DFT results

C15H16Br2Cl2O4V [P2/c]; r2SCAN+rVV10; average Bader volume per V atom: 9.2 Å3; average Bader volume per H atom: 5.8 Å3; average Bader volume per C atom: 8.9 Å3; average Bader volume per O atom: 15.9 Å3; average Bader volume per Br atom: 34.0 Å3; average Bader volume per Cl atom: 29.5 Å3
benitoite-type BaSi4O9; RS-DDH; theoretical energy band gap: 8.00 eV
MgGe2O5 [P-1], electrons; r2SCAN + spin-orbit coupling; Seebeck coefficient S at T = 900 K and doping concentration 1e+18 cm⁻³: -499 uV/K; Seebeck coefficient S at T = 900 K and doping concentration 1e+19 cm⁻³: -304 uV/K; Seebeck coefficient S at T = 900 K and doping concentration 1e+20 cm⁻³: -129 uV/K
VSe2 [R3m, no. 160]; HSE06; theoretical band gap of the monolayer: 0.92 eV
Fe3Pd4Cu [P4/mmm, no. 123]; r2SCAN; CIE L*: 82; a*: 0.00; color parameter b*: 2; chroma C*: 2
Ce4MoO10 [R-3m, no. 166]; r2SCAN+U; principal EFG component Vzz at the Mo site: -10.5 ×10²¹ V/m²; EFG asymmetry parameter η at the Mo site: 0.00; Mo quadrupolar coupling magnitude: 5.60 MHz; Mo NQR frequency ν_NQR (highest line): 1.68 MHz
NaLi2N [I-4m2]; CAM-B3LYP; theoretical smallest direct gap: 3.812 eV
C14 TaCo2 [P63/mmc], +1.5% uniaxial strain along [11-20]; PBEsol+DMFT; maximum PM-phase persistent d-shell moment: 0.291 Bohr magnetons; max. instantaneous d moment: 1.494 Bohr magnetons; quasi-particle mass in units of the bare band mass: 1.375